{"compound": "Mn2FeO6", "space_group": "P42/mnm", "method": "r2SCAN+U", "V/N [Å³ per atom]": 9}
{"compound": "V2S5", "space_group": "C2/m", "method": "GGA-PBEsol", "enthalpy of formation [eV/atom]": -0.7}